Calculated properties

With DFT (r2SCAN), we obtain for intermetallic CaCu3Ga2 (Cmmm, no. 65) a theoretical density of 6.48 g/cm^3, an energy relative to competing phases of 7 meV/atom, an E_coh per atom of 3.53 eV/atom and a N(EF) of 0.38 per eV per atom.
Calculations on intermetallic TiV2Mn2Co (P-3m1, no. 164) with DFT (r2SCAN) yield a theoretical density of 7.21 g/cm^3, an energy relative to competing phases of 126 meV/atom, an E_coh per atom of 4.36 eV/atom and a N(EF) of 0.51 per eV per atom.
Calculations on Cu2SnTe3 (copper tin telluride) (Imm2, no. 44) (at 2 GPa) with hybrid DFT (HSE06) yield a mean atomic volume of 28 A^3/atom.
Calculations on a self-trapped hole (STH) in Sn2Cd2AsP3 (C2, no. 5) with r²SCAN+rVV10 (remark: no self-trapped carrier was found) yield a self-trapping energy EST of 0.00 eV.
Calculations on the point defect Cr_Sr in Sr4Se3S (P4/mmm, no. 123) (2h site at (0.5, 0.5, 0.25), under the most favorable growth conditions for the defect) with r²SCAN+rVV10 with HSE06 band edges yield a formation energy E_f of the defect with charge +2 for a Fermi level at the top of the valence band of 0.58 eV, a formation energy E_f of the defect with charge +1 for a Fermi level at the top of the valence band of 0.09 eV, a formation energy E_f of the defect with charge 0 for a Fermi level at the top of the valence band of 1.43 eV and a formation energy E_f of the defect with charge -1 for a Fermi level at the top of the valence band of 3.79 eV.
With r²SCAN+rVV10 with HSE06 band edges, we obtain for TiSi2(111) [Fddd] on a γ-AgI(110) substrate (remark: this method failed a lab check: a barrier's change between two metals on one substrate) an electron barrier height of 0.93 eV and a hole barrier height of 1.35 eV.
With DFT (r2SCAN), we obtain for iron digermanide (I4/mcm, no. 140) a modulus of rigidity (G) of 88.2 GPa, a Young's modulus of 212 GPa, a Poisson ratio of 0.20, a theoretical density of 7.77 g/cm^3, a bulk modulus (K) of 118 GPa and a universal anisotropy index A^U of 0.55. In experiments on it, the density is 7.7 g/cm³ (tetragonal).
With GFN1-xTB (tight binding), we obtain for Pb3CdSe4 (lead cadmium selenide) (C2/m, no. 12) ((010) plane strained biaxially by -1.5%) a mean atomic volume of 25 A^3/atom.
Calculations on Sc3SiS2 (Immm, no. 71) with DFT (PBEsol) yield a mean atomic volume of 18 A^3/atom.
With r²SCAN+SOC, we obtain for Cs2ZnTe2 (cesium zinc telluride) (Ibam, no. 72) a spin-splitting energy ΔE (VB) of 0.00 meV, a valence-band spin-splitting constant of 0.00 eV Å, a spin-orbit-induced spin splitting in the conduction band of 0.00 meV and a linear spin-splitting coefficient of the conduction band of 0.00 eV Å.
With r²SCAN+rVV10, we obtain for intermetallic Ba2CuZn (P6_3/mmc, no. 194) a monolayer thickness t (top to bottom atomic plane) of 4.11 Å, a monolayer strain on release from the crystal of 0.4 %, a layer-to-layer distance in the crystal of 8.40 Å and a shortest interlayer contact of 4.93 Å.
Calculations on the point defect V_Br in Rb2OHBr (P2_1/m, no. 11) with r²SCAN+rVV10 with HSE06 band edges yield a number of unpaired electrons per defect of charge +1 of 0.00 and a number of unpaired electrons per defect of charge 0 of 1.
Calculations on intermetallic Ti4ZnGa11 (P4mm, no. 99) with DFT (r2SCAN) yield an imaginary part of the interband dielectric function at 3 eV of 21 and an imaginary part of the interband dielectric function at 5 eV of 16.
With DFT (r2SCAN), we obtain for the (01-12) surface of LaMgNi2Ge2 (P-3m1) (remark: on (01−12), with the saddle 0.32 eV below the gas) a r2SCAN NH3(g) dissociative chemisorption barrier of 0.00 eV.
With DFT (r2SCAN), we obtain for intermetallic CaMg2Al2 (I4/mmm, no. 139) a principal EFG component Vzz at the Ca site of 1.12 ×10²¹ V/m², an EFG asymmetry parameter η at the Ca site of 0.00, a size of the Ca NMR quadrupolar coupling CQ of 1.11 MHz, a frequency of the uppermost Ca NQR line of 0.237 MHz, a principal EFG component Vzz at the Mg site of -0.69 ×10²¹ V/m² and an EFG asymmetry parameter η at the Mg site of 0.00.
With r²SCAN+U, we obtain for LaCrTaO6 (lanthanum chromium tantalum oxide) (P-31c, no. 163) a principal EFG component Vzz at the La site of -9.44 ×10²¹ V/m², an EFG asymmetry parameter η at the La site of 0.00, a size of the La NMR quadrupolar coupling CQ of 47.0 MHz, a frequency of the uppermost La NQR line of 10.1 MHz, a principal EFG component Vzz at the Cr site of 9.96 ×10²¹ V/m² and an EFG asymmetry parameter η at the Cr site of 0.00.
Calculations on intermetallic LiZr3In4 (P4/mmm, no. 123) with DFT (r2SCAN) yield a ρλ along the worst axis of 30.8 ×10⁻¹⁶ Ω m².
With GAM, we obtain for KInSi (P-6m2) a lowest zone-center optical phonon frequency (negative if imaginary) of 73.13 cm^-1.
Calculations on intermetallic Ti2Ni3Pt3 (Pmmm, no. 47) with DFT (r2SCAN) yield a B0 of 235 GPa.
Calculations on a tetragonal InGaP2(100) [zincblende (110)]/ferroelectric orthorhombic HfO2(110) junction with r²SCAN+rVV10 yield a work of separation per unit area of 0.96 J/m², a shortest distance across the interface of 1.85 Å and an interface dipole potential step ΔV of 1.98 eV.
With DFT (r2SCAN), we obtain for the (001) intermetallic MoCo3Al2 surface (P4/mmm, no. 123) (Al termination above Co and, on the other side, Co termination above Mo) an average surface energy of 2.66 J/m² and an isotropic part of the mean tensile surface stress of 1.0 N/m.
Calculations on intermetallic AgGa2 (P4/mmm, no. 123) with DFT (r2SCAN) yield an enthalpy of formation of 0.0 eV/atom.
With SevenNet-0+D3(BJ) (machine-learned potential), we obtain for SrMgSb (I4/mmm) (at 8 GPa) a mean atomic volume of 25 A^3/atom.
With DFT (r2SCAN), we obtain for Sr2InIrO6 (strontium indium iridium oxide) (Fm-3m, no. 225) a mean-field estimate of the ordering temperature of 191 K, a TCW of 191 K and a magnon energy bandwidth of 100 meV.
Calculations on HfW2CrN2 (hafnium tungsten chromium nitride) (P4mm, no. 99) with DFT (PBEsol) yield a density of states N(E) averaged over approximately EF ± 0.2 eV of 0.351 states/eV per atom.
Calculations on the (110) surface plane of ScZr3N (scandium zirconium nitride) (Pm-3m, no. 221) (a half-occupied layer of Zr termination above ScZrN) with DFT (r2SCAN) yield a surface formation energy of 1.9 J/m².
Calculations on Mg2MnReN4 (magnesium manganese rhenium nitride) (I-42m, no. 121) with hybrid DFT (HSE06) yield a calculated direct band gap of 0.85 eV.
Calculations on the (10-11) surface of Sr4HfO6 (R-3c) (ending in O over 2 Sr, from the bulk band edges) with DFT (r2SCAN) yield a VBM depth below vacuum of 3.8 eV.
Calculations on a (100) surface slab of intermetallic YNi2Zn4 (thickness ≈ 10 Å, indices referred to the ordered cell) with HISS yield a work function of 4.0 eV.
With r²SCAN+rVV10, we obtain for Sr3Rh2Sb3 (strontium rhodium antimonide) (Cmcm, no. 63) a real part of the dielectric function at 633 nm of 0.13 and an ε2 at 633 nm of 9.0.
Calculations on intermetallic Nb3Mo2 (I4/mmm, no. 139) with DFT (r2SCAN) yield an imaginary part of the interband dielectric function at 0.5 eV of 75, an imaginary part of the interband dielectric function at 0.75 eV of 40, an imaginary part of the interband dielectric function at 1 eV of 26, an imaginary part of the interband dielectric function at 1.25 eV of 24, an imaginary part of the interband dielectric function at 1.5 eV of 29 and an imaginary part of the interband dielectric function at 2 eV of 27.
Calculations on intermetallic Ta5Mo4Mn (P4/mmm, no. 123) with PBEsol+SOC yield a bulk resistivity at room temperature of 5 uOhm cm.